We ran DFT (r2SCAN) on hexagonal Zr4ZnGeC2 [P-6m2] and found that its intensity reflection coefficient at 450 nm is 42 %, its intensity reflection coefficient at 550 nm is 48 %, its intensity reflection coefficient at 633 nm is 51 % and its intensity reflection coefficient at 650 nm is 50 %.
We ran r2SCAN+rVV10 on rhombohedral BaSrPtZn [R3m] and found that its intensity reflection coefficient at 450 nm is 52 %, its intensity reflection coefficient at 550 nm is 48 %, its intensity reflection coefficient at 633 nm is 59 % and its intensity reflection coefficient at 650 nm is 58 %.
When hexagonal Zr3Nb2Sn3 [P6_3/mcm] is calculated with DFT (r2SCAN), the intensity reflection coefficient at 450 nm is 44 %, the intensity reflection coefficient at 550 nm is 50 %, the intensity reflection coefficient at 633 nm is 56 % and the intensity reflection coefficient at 650 nm is 56 %.
We ran DFT (r2SCAN) on tetragonal Pd12Sn3Si [P4/mmm] and found that its intensity reflection coefficient at 450 nm is 63 %, its intensity reflection coefficient at 550 nm is 68 %, its intensity reflection coefficient at 633 nm is 68 % and its intensity reflection coefficient at 650 nm is 67 %.
When orthorhombic Ca2NiCu2 [Immm] is calculated with DFT (r2SCAN), the intensity reflection coefficient at 450 nm is 52 %, the intensity reflection coefficient at 550 nm is 58 %, the intensity reflection coefficient at 633 nm is 62 % and the intensity reflection coefficient at 650 nm is 63 %.
When hexagonal EuZnGe [P6_3/mmc] is calculated with DFT (r2SCAN), the intensity reflection coefficient at 450 nm is 42 %, the intensity reflection coefficient at 550 nm is 47 %, the intensity reflection coefficient at 633 nm is 49 % and the intensity reflection coefficient at 650 nm is 50 %.
We ran DFT (r2SCAN) on hcp Ag [P63/mmc] and found that its intensity reflection coefficient at 450 nm is 89 %, its intensity reflection coefficient at 550 nm is 92 %, its intensity reflection coefficient at 633 nm is 93 % and its intensity reflection coefficient at 650 nm is 93 %.
When hexagonal DyPdPb [P-62m] is calculated with DFT (r2SCAN), the intensity reflection coefficient at 450 nm is 47 %, the intensity reflection coefficient at 550 nm is 47 %, the intensity reflection coefficient at 633 nm is 59 % and the intensity reflection coefficient at 650 nm is 60 %.
When Ti2Co2Zn [P4/mbm] is calculated with DFT (r2SCAN), the intensity reflection coefficient at 450 nm is 54 %, the intensity reflection coefficient at 550 nm is 55 %, the intensity reflection coefficient at 633 nm is 57 % and the intensity reflection coefficient at 650 nm is 57 %.
We ran r2SCAN+rVV10 on rhombohedral Rb2Pt2Cd [R-3m] and found that its intensity reflection coefficient at 450 nm is 28 %, its intensity reflection coefficient at 550 nm is 40 %, its intensity reflection coefficient at 633 nm is 43 % and its intensity reflection coefficient at 650 nm is 43 %.
We ran DFT (r2SCAN) on monoclinic Ca4RhGa [C2/c] and found that its intensity reflection coefficient at 450 nm is 48 %, its intensity reflection coefficient at 550 nm is 57 %, its intensity reflection coefficient at 633 nm is 59 % and its intensity reflection coefficient at 650 nm is 60 %.
We ran DFT (r2SCAN) on Zr4ZnSnC2 [P-6m2] and found that its intensity reflection coefficient at 450 nm is 40 %, its intensity reflection coefficient at 550 nm is 48 %, its intensity reflection coefficient at 633 nm is 51 % and its intensity reflection coefficient at 650 nm is 51 %.
When orthorhombic Pd3Au2Zn [Cmmm] is calculated with DFT (r2SCAN), the intensity reflection coefficient at 450 nm is 54 %, the intensity reflection coefficient at 550 nm is 59 %, the intensity reflection coefficient at 633 nm is 63 % and the intensity reflection coefficient at 650 nm is 63 %.
We ran DFT (r2SCAN) on Mg4IrPt3 [P4/mmm] and found that its intensity reflection coefficient at 450 nm is 60 %, its intensity reflection coefficient at 550 nm is 67 %, its intensity reflection coefficient at 633 nm is 71 % and its intensity reflection coefficient at 650 nm is 71 %.
We ran DFT (r2SCAN) on tetragonal Sr2NiPt3Ge4 [P-4m2] and found that its intensity reflection coefficient at 450 nm is 49 %, its intensity reflection coefficient at 550 nm is 56 %, its intensity reflection coefficient at 633 nm is 64 % and its intensity reflection coefficient at 650 nm is 66 %.
We ran DFT (r2SCAN) on rhombohedral Sr2Mg15Ag2 [R-3m] and found that its intensity reflection coefficient at 450 nm is 78 %, its intensity reflection coefficient at 550 nm is 78 %, its intensity reflection coefficient at 633 nm is 78 % and its intensity reflection coefficient at 650 nm is 78 %.
When rhombohedral Bi6SbO12 [R-3] is calculated with DFT (r2SCAN), the intensity reflection coefficient at 450 nm is 19 %, the intensity reflection coefficient at 550 nm is 17 %, the intensity reflection coefficient at 633 nm is 15 % and the intensity reflection coefficient at 650 nm is 15 %.
When PdIrTe6 [R-3] is calculated with r2SCAN+rVV10, the intensity reflection coefficient at 450 nm is 60 %, the intensity reflection coefficient at 550 nm is 65 %, the intensity reflection coefficient at 633 nm is 66 % and the intensity reflection coefficient at 650 nm is 66 %.
We ran DFT (r2SCAN) on cubic Sc2PdGa [Fm-3m] and found that its intensity reflection coefficient at 450 nm is 36 %, its intensity reflection coefficient at 550 nm is 36 %, its intensity reflection coefficient at 633 nm is 35 % and its intensity reflection coefficient at 650 nm is 35 %.
When orthorhombic ZrPd3Au4 [Immm] is calculated with DFT (r2SCAN), the intensity reflection coefficient at 450 nm is 61 %, the intensity reflection coefficient at 550 nm is 65 %, the intensity reflection coefficient at 633 nm is 59 % and the intensity reflection coefficient at 650 nm is 58 %.
We ran DFT (r2SCAN) on orthorhombic RbCuTiSe2S [Cmcm] and found that its intensity reflection coefficient at 450 nm is 25 %, its intensity reflection coefficient at 550 nm is 30 %, its intensity reflection coefficient at 633 nm is 39 % and its intensity reflection coefficient at 650 nm is 41 %.
When trigonal Ca2Ni4GeSi [P-3m1] is calculated with DFT (r2SCAN), the intensity reflection coefficient at 450 nm is 51 %, the intensity reflection coefficient at 550 nm is 42 %, the intensity reflection coefficient at 633 nm is 51 % and the intensity reflection coefficient at 650 nm is 52 %.
We ran DFT (r2SCAN) on cubic LiNi2Si [Fm-3m] and found that its intensity reflection coefficient at 450 nm is 43 %, its intensity reflection coefficient at 550 nm is 48 %, its intensity reflection coefficient at 633 nm is 52 % and its intensity reflection coefficient at 650 nm is 54 %.
When monoclinic NiPdSi2 [P2_1/m] is calculated with DFT (r2SCAN), the intensity reflection coefficient at 450 nm is 49 %, the intensity reflection coefficient at 550 nm is 48 %, the intensity reflection coefficient at 633 nm is 48 % and the intensity reflection coefficient at 650 nm is 48 %.
When hP16-WB3 [P6_3/mmc] is calculated with DFT (r2SCAN), the intensity reflection coefficient at 450 nm is 43 %, the intensity reflection coefficient at 550 nm is 44 %, the intensity reflection coefficient at 633 nm is 50 % and the intensity reflection coefficient at 650 nm is 51 %.
We ran DFT (r2SCAN) on orthorhombic BaSn4 [Cmcm] and found that its intensity reflection coefficient at 450 nm is 69 %, its intensity reflection coefficient at 550 nm is 72 %, its intensity reflection coefficient at 633 nm is 73 % and its intensity reflection coefficient at 650 nm is 74 %.
We ran DFT (r2SCAN) on rhombohedral Ti3Mo3Sb2 [R32] and found that its intensity reflection coefficient at 450 nm is 60 %, its intensity reflection coefficient at 550 nm is 59 %, its intensity reflection coefficient at 633 nm is 59 % and its intensity reflection coefficient at 650 nm is 58 %.
We ran DFT (r2SCAN) on orthorhombic CaFe4As3 [Pnma] and found that its intensity reflection coefficient at 450 nm is 38 %, its intensity reflection coefficient at 550 nm is 45 %, its intensity reflection coefficient at 633 nm is 48 % and its intensity reflection coefficient at 650 nm is 49 %.
We ran DFT (r2SCAN) on rhombohedral ZrAgZn17 [R3m] and found that its intensity reflection coefficient at 450 nm is 67 %, its intensity reflection coefficient at 550 nm is 65 %, its intensity reflection coefficient at 633 nm is 63 % and its intensity reflection coefficient at 650 nm is 64 %.
We ran DFT (r2SCAN) on tetragonal TiCo6Al [P4/mmm] and found that its intensity reflection coefficient at 450 nm is 56 %, its intensity reflection coefficient at 550 nm is 61 %, its intensity reflection coefficient at 633 nm is 65 % and its intensity reflection coefficient at 650 nm is 65 %.
We ran DFT (r2SCAN) on hexagonal ScZrZn6 [P-6m2] and found that its intensity reflection coefficient at 450 nm is 50 %, its intensity reflection coefficient at 550 nm is 55 %, its intensity reflection coefficient at 633 nm is 54 % and its intensity reflection coefficient at 650 nm is 55 %.
We ran DFT (r2SCAN) on orthorhombic La4RuIr [Cmmm] and found that its intensity reflection coefficient at 450 nm is 46 %, its intensity reflection coefficient at 550 nm is 51 %, its intensity reflection coefficient at 633 nm is 54 % and its intensity reflection coefficient at 650 nm is 55 %.